First-principles data

## SrZnGe<sub>2</sub>O<sub>6</sub> (C2/c, no. 15)
r²SCAN results
quadrupole coupling size (Zn): 25.3 MHz
highest NQR line (Zn): 7.54 MHz
field gradient Vzz (Ge): -6.82 ×10²¹ V/m²
field gradient's asymmetry (Ge): 0.27
quadrupole coupling size (Ge): 32.3 MHz
highest NQR line (Ge): 5.35 MHz

## La<sub>2</sub>Ni<sub>9</sub>Al (Cmmm, no. 65)
r²SCAN results
quadrupole coupling size (Al): 10.1 MHz
highest NQR line (Al): 2.82 MHz

## La<sub>2</sub>NiPtP<sub>2</sub> (P-6m2, no. 187)
r²SCAN results
quadrupole coupling size (Ni): 31.4 MHz
highest NQR line (Ni): 15.7 MHz

## Sc<sub>2</sub>Ni<sub>2</sub>Zn<sub>3</sub> (C2/m, no. 12)
r²SCAN results
quadrupole coupling size (Ni): 15.9 MHz
highest NQR line (Ni): 8.00 MHz